SCAN predicts that Bi2VAsO8 in I-4, tetragonal has an electron band mass of 2.18 m₀.

r²SCAN+rVV10 gives trigonal SiO2 (01-11) on a rhombohedral GeTe (11-20) substrate a smallest cross-interface atomic separation of 1.84 Å.

r²SCAN+rVV10 shifted to the HSE06 gap gives CuGa4AlTe8 in P-42m, tetragonal a calculated absorption onset relative to the band gap of 0.23 eV, an absorption threshold for vertical transitions at α = 10 μm⁻¹ of 2.24 eV, a linear absorption coefficient (direct transitions, 589 nm) of 8.8 per μm and a photovoltaic efficiency limit of a 0.5 μm film from direct optical transitions of 24.9 %.

r²SCAN+U gives Fe2BP3O12 in P63/m an elastic modulus c11 of 155 GPa, an elastic modulus c12 of 6.8 GPa, an elastic modulus c13 of 45.8 GPa, an elastic modulus c33 of 164 GPa and an elastic modulus c44 of 29.1 GPa.

r²SCAN shifted to the HSE06 gap predicts that ZnOs2O6 in P42/mnm, tetragonal has a calculated absorption onset relative to the band gap of 0.00 eV, an absorption threshold for vertical transitions at α = 10 μm⁻¹ of 1.56 eV, a linear absorption coefficient (direct transitions, 589 nm) of 28 per μm and a photovoltaic efficiency limit of a 0.5 μm film from direct optical transitions of 32.1 %.

HSE06 + spin-orbit coupling predicts that holes in CaTiN2 in Pmmn, orthorhombic has a thermopower S with 1e+18 carriers/cm³ at 600 K of 568 μV/K, a thermopower S with 1e+19 carriers/cm³ at 600 K of 373 μV/K, a thermopower S with 1e+20 carriers/cm³ at 600 K of 203 μV/K and a thermopower S with 1e+21 carriers/cm³ at 600 K of 89 μV/K.

r2SCAN gives BaCa6V4O17 in R-3m, rhombohedral a shortest V–O bond length of 1.69 Å, a shortest Ca–O bond length of 2.33 Å and a shortest Ba–O bond length of 2.82 Å.

PBEsol+D3(BJ) gives a (10-10) film of Cs2LaAgI6 (about 7 Å thick, with Cl for the outermost I) a conduction band minimum below the vacuum level of 2.28 eV.

r²SCAN + spin-orbit coupling predicts that NdRuAsO in P4/nmm (remark: The undoped crystal's own electrons and holes change the coefficient by 10 μV/K or more up to 10²¹ per cm³ at 300 K, up to 10²¹ at 600 K and up to 10²¹ at 900 K, and the second set's often at heavier doping and lower temperature too. Those values hang on the overlap, and on giving electrons and holes the same relaxation time. r2SCAN can close a real gap. In the DFT code and without spin-orbit coupling, HSE06 gives these bands no gap) has an intrinsic σ/τ along the a axis at 300 K of 210 ×10¹⁸ per Ω m s, an intrinsic σ/τ along the a axis at 600 K of 200 ×10¹⁸ per Ω m s, an intrinsic σ/τ along the a axis at 900 K of 200 ×10¹⁸ per Ω m s, a relaxation-time-normalized electrical conductivity of the undoped crystal parallel to the c axis at 300 K of 1.9 ×10¹⁸ per Ω m s, a relaxation-time-normalized electrical conductivity of the undoped crystal parallel to the c axis at 600 K of 2.0 ×10¹⁸ per Ω m s and a relaxation-time-normalized electrical conductivity of the undoped crystal parallel to the c axis at 900 K of 2.2 ×10¹⁸ per Ω m s.

revPBE gives B2 ZrCo in Pm-3m a net magnetization of 0.47 μB per atom.

r²SCAN+U gives RbMg4Mn6O15 in Im-3m, cubic a heat of formation of -2.34 eV/atom.

r²SCAN with HSE06 band edges predicts that S at the F position (S_F) in ErMoO4F in P21/c, monoclinic (at the chemical potential limit most favorable to the defect) (remark: further charges may be stable) has a defect formation enthalpy with the Fermi energy at midgap of 2.11 eV.

r2SCAN gives Ca3PdAs2 in Pnma, orthorhombic a mean atoms-in-molecules (AIM) basin volume for Ca of 14.9 Å³, a mean atoms-in-molecules (AIM) basin volume for Pd of 25.2 Å³ and a mean atoms-in-molecules (AIM) basin volume for As of 37.4 Å³.

r²SCAN+rVV10 with HSE06 band edges predicts that a vacant Te site (Va_Te) in Hg2BeTe3 in Cmc21, orthorhombic (Wyck. 8b, frac. coords. 0.15 0.19 0.39) has a zero-phonon line energy E_ZPL for capture of a hole by the defect with charge -2 of 0.63 eV, a lattice relaxation energy for hole capture by the -2 charge state of 0.19 eV, an E_em (radiative h⁺ capture, initial charge -2) of 0.45 eV and a photoluminescence linewidth at 300 K for recombination of a valence-band hole with the defect in charge state -2 of 0.23 eV.

r²SCAN + spin-orbit coupling gives holes in CuGaTeSe in I212121, orthorhombic (remark: The undoped crystal's own electrons and holes change the coefficient by 10 μV/K or more up to 10¹⁸ per cm³ at 600 K and up to 10¹⁹ at 900 K, and the second set's often at heavier doping and lower temperature too. Those values, of which some even have their sign reversed, hang on the gap, and on giving electrons and holes the same relaxation time. r2SCAN usually makes a gap too narrow. HSE06 gives these bands a gap of 1.09 eV) a peak relaxation-time-normalized power factor at 300 K of 7.6 ×10¹⁰ W/(m K² s), a peak relaxation-time-normalized power factor at 600 K of 29 ×10¹⁰ W/(m K² s) and a peak relaxation-time-normalized power factor at 900 K of 53 ×10¹⁰ W/(m K² s).

r²SCAN+rVV10 gives Zn2SnSe4 in I-4, tetragonal (at 300 kelvin) a 50% thermal conductivity accumulation frequency at 100 nm grain size of 47 cm⁻¹ and a 90% thermal conductivity accumulation frequency at 100 nm grain size of 82 cm⁻¹.

r2SCAN predicts that CuCo3Sn2S8 in Imm2 (at 600 K) (remark: metallic, and in good metals electrons carry most of the heat; the lattice part leaves out scattering by electrons, so may be too high) has an a-axis lattice thermal conductivity of a single 100 nm grain of 2.1 W/mK, a b-axis lattice thermal conductivity of a single 100 nm grain of 2.2 W/mK and an intragrain lattice thermal conductivity along c for a grain size of 100 nm of 2.0 W/mK.

r2SCAN predicts that Ir2ZnB2 in I4/mmm, tetragonal has a reflectivity at 450 nm of 43 %, a reflectivity at 550 nm of 38 %, a reflectivity at 633 nm of 43 % and a reflectivity at 650 nm of 44 %.

r2SCAN predicts that the (111) face of LiSb3O8 in P21/c, monoclinic has a γ_surf of 1.37 J m-2.

r2SCAN predicts that Mg4PtSi2 in R-3m has an electronic density of states N(E_F) with SO coupling of 0.38 per eV per atom and a cohesive energy per atom with spin-orbit coupling (SOC) of 3.39 eV/atom.

r2SCAN predicts that Sb2O(SO4)2 in P41212, tetragonal has a net magnetization of 0.00 μB per atom.

OFR2 gives Au at the Mo position (Au_Mo) in molybdenum diphosphide (MoP2) in Cmc21, orthorhombic (1 out of 12) an average DOS within approximately ±0.4 eV of the Fermi level of 0.237 states/eV per atom.

PBEsol predicts that neutral Pd on the Cu site (Pd_Cu) (site 5 of 7) in Pd3Cu13 in Amm2, orthorhombic (palladium-rich, 32 atoms/cell) has a formation energy E_f of -0.07 eV.

HSE06 predicts that the (11-20) face of MgZn2SSe2 in P3m1, trigonal (6.0-Å-thick slab) has a γ_surf of 0.43 J m-2.